Computed values

Crystal, Space group, System, Method, Remark, Magnetization M [μB/atom]
DyO(NO3), Aem2, -, r2SCANh, 4f moments left out, 0.0
V3Cr3GaGe, Ia-3, -, r2SCAN, -, 0.3
FeIn2Te4, "I-4, #82", -, r2SCAN+rVV10, -, 0.0
Ta3Nb6Mo, "P2_1/m, #11", -, r2SCAN, -, 0.0
K2Zn13Te14, "P-4m2, #115", -, r2SCAN, -, 0.0
Li3NdP2, "P-3m1, #164", -, HSE06, 4f moments left out, 0.0
GdSeI, Pmmn, -, r2SCAN+rVV10, -, 0.0
Cs2LiVCl6, "P-3m1, #164", -, r2SCAN+U+rVV10, -, 0.0
CoV2S6, "C2/m, #12", -, r2SCAN+rVV10, -, 0.0
LaRh3O6, Cmcm, -, r2SCAN, -, 0.0
Hf2Mn3Ir, "R-3m, #166", -3% biaxial strain in the (11-20) plane, r2SCAN, not the ground state, 1.1
V3Ir2Pt, "P4/mmm, #123", -, r2SCAN, -, 0.0